DFT results

We ran r²SCAN on hexagonal Pt$_3$Zn$_5$Sn$_2$ (P6$_3$/mmc, no. 194) and found that its energy of formation is -0.44 eV/atom.

When tetragonal ZrPt$_2$In (P4$_2$/mmc, no. 131) is calculated with SevenNet-0 (machine-learned potential) (remark: doubtful: it relaxed to a cell whose proportions differ from the given one's by over 8%), the energy of formation is -0.77 eV/atom.

When orthorhombic Y$_2$Co$_5$Ni$_5$ (Pmmm, no. 47) is calculated with r²SCAN, the energy of formation is -0.17 eV/atom.

When Ca4Hf3O10 (I4/mmm) is calculated with r²SCAN, the energy of formation is -3.54 eV/atom.

We ran SG4 on tetragonal LaIrAl$_6$ (P4/mmm, no. 123) and found that its energy of formation is -0.51 eV/atom.

We ran r2SCAN+rVV10 on trigonal GeSb$_4$S$_4$ (P-3m1, no. 164) and found that its energy of formation is -0.15 eV/atom.

When orthorhombic HfMoGa (Imma, no. 74) is calculated with r²SCAN, the energy of formation is -0.36 eV/atom.

We ran r2SCAN+rVV10 on monoclinic Y$_6$C$_2$N (C2/m, no. 12) and found that its energy of formation is -0.72 eV/atom.